Simulation summary

Q: What does r²SCAN+rVV10 give for F7In3Se (P3m1, No. 156)?
A: The energy above the convex hull is 141 meV per atom, the E_coh per atom is 3.90 eV per atom and the theoretical density is 4.05 g/cm^3.

Task: estimate the r²SCAN+rVV10 result for C22H36MnN6O12 (P-1, No. 2).
Answer: energy above the convex hull 125 meV per atom, E_coh per atom 4.65 eV per atom and theoretical density 1.60 g/cm^3

Q: What does r²SCAN+rVV10 give for C8H8FNO (Cc, No. 9)?
A: The energy above the convex hull is 216 meV per atom, the E_coh per atom is 4.97 eV per atom and the theoretical density is 1.42 g/cm^3.

Task: estimate the r²SCAN+rVV10 result for Cs2N2S (C2/c, No. 15).
Answer: energy above the convex hull 0.0 meV per atom, E_coh per atom 3.65 eV per atom and theoretical density 3.86 g/cm^3

Task: estimate the r²SCAN+rVV10 result for Se2SiSr2Te2 (P21/m, No. 11).
Answer: energy above the convex hull 0.0 meV per atom, E_coh per atom 4.15 eV per atom, theoretical density 4.84 g/cm^3 and ΔH_f (incl. SOC) -1.411 eV per atom

Task: estimate the r²SCAN+U result for CrO6RuSr2 (C2/m, No. 12).
Answer: energy above the convex hull 0.0 meV per atom and theoretical density 5.99 g/cm^3

Task: estimate the r²SCAN+rVV10 result for Br2Cl2Ga2I4Pd (C2/m, No. 12).
Answer: energy above the convex hull 7 meV per atom, E_coh per atom 2.74 eV per atom, theoretical density 4.41 g/cm^3 and ΔH_f (incl. SOC) -0.744 eV per atom

Q: What does r²SCAN+rVV10 give for Ag2Br8RbTe (P-1, No. 2)?
A: The energy above the convex hull is 57 meV per atom, the E_coh per atom is 2.42 eV per atom, the theoretical density is 4.71 g/cm^3 and the ΔH_f (incl. SOC) is -0.621 eV per atom.

Q: What does r²SCAN+rVV10 give for Ca2Cl6KNa (R3, No. 146)?
A: The energy above the convex hull is 31 meV per atom, the E_coh per atom is 4.00 eV per atom and the theoretical density is 2.14 g/cm^3.

Q: What does r2SCAN meta-GGA give for rhombohedral In2O3?
A: The energy above the convex hull is 21 meV per atom, the E_coh per atom is 4.49 eV per atom and the theoretical density is 7.23 g/cm^3.
In experiments on In2O3 (R-3c), the density is 7.31 g/cm³ (rhombohedral). In experiments on In2O3 (cubic, Ia-3), the cohesive energy is 4.4626 eV per atom (0 K).

Task: estimate the r²SCAN+U result for Ba2LaMoO6 (C2/m, No. 12).
Answer: energy above the convex hull 18 meV per atom and theoretical density 6.30 g/cm^3

Task: estimate the r2SCAN meta-GGA result for B3Ca4O10Pr (Cm, No. 8) (remark: 4f levels left out).
Answer: energy above the convex hull 0.0 meV per atom and theoretical density 3.55 g/cm^3

Q: What does r²SCAN+rVV10 give for K2Nd2US6 (C2/m) (remark: 4f levels left out)?
A: The energy above the convex hull is 42 meV per atom, the theoretical density is 4.09 g/cm^3, the net moment of the non-4f electrons is 0.00 μB per formula unit and the ΔH_f (incl. SOC) is -2.010 eV per atom.

Task: estimate the r2SCAN meta-GGA result for NiNp3O12Tl2 (C2/m, No. 12).
Answer: energy above the convex hull 71 meV per atom, E_coh per atom 5.37 eV per atom, theoretical density 7.36 g/cm^3 and ΔH_f (incl. SOC) -2.295 eV per atom

Task: estimate the r²SCAN+rVV10 result for Cs3GeI8K3 (R-3m, No. 166).
Answer: energy above the convex hull 53 meV per atom, E_coh per atom 2.80 eV per atom, theoretical density 3.53 g/cm^3 and ΔH_f (incl. SOC) -1.402 eV per atom

Task: estimate the r²SCAN+U result for BiMnGaO5 (Pbam).
Answer: energy above the convex hull 0.0 meV per atom, theoretical density 7.45 g/cm^3 and ΔH_f (incl. SOC) -1.768 eV per atom

Task: estimate the r2SCAN meta-GGA result for La2O4Pd (P4/ncc, No. 130).
Answer: energy above the convex hull 38 meV per atom, E_coh per atom 6.16 eV per atom and theoretical density 6.60 g/cm^3
When La2O4Pd (I4/mmm) is measured, the density is 7.177 g/cm³ (powder, X-ray).

Task: estimate the r²SCAN+U result for ZnFeO(AsO4) (P212121).
Answer: energy above the convex hull 55 meV per atom and theoretical density 4.50 g/cm^3

Task: estimate the r²SCAN+rVV10 result for Cl8IrNa2Tl (P2/m, No. 10).
Answer: energy above the convex hull 58 meV per atom, E_coh per atom 3.15 eV per atom, theoretical density 4.17 g/cm^3 and ΔH_f (incl. SOC) -1.254 eV per atom

Task: estimate the r²SCAN+rVV10 result for C16H17NO3S (P-1, No. 2).
Answer: energy above the convex hull 164 meV per atom, E_coh per atom 4.93 eV per atom and theoretical density 1.42 g/cm^3

Q: What does r²SCAN+rVV10 give for CaAtF (P4/nmm)?
A: The energy above the convex hull is 0.0 meV per atom, the theoretical density is 5.89 g/cm^3 and the ΔH_f (incl. SOC) is -2.863 eV per atom.

Q: What does r²SCAN+U give for BaCu2O10SrY4 (Pmc21, No. 26)?
A: The energy above the convex hull is 18 meV per atom and the theoretical density is 5.94 g/cm^3.

Task: estimate the r2SCAN meta-GGA result for AlF6KMg (Imma, No. 74).
Answer: energy above the convex hull 10 meV per atom, E_coh per atom 4.98 eV per atom and theoretical density 2.78 g/cm^3

Q: What does r2SCAN meta-GGA give for NaPb2NpO6 (P21/c)?
A: The energy above the convex hull is 63 meV per atom, the E_coh per atom is 4.85 eV per atom, the theoretical density is 8.17 g/cm^3 and the ΔH_f (incl. SOC) is -2.010 eV per atom.